SCAN0 predicts that HgLi2SiS3Se (P1, no. 1) (remark: doubtful: it includes the strain energy of another functional's geometry) has an energy relative to the Cm ordering with 67% unlike pairs of -3.978 meV per atom.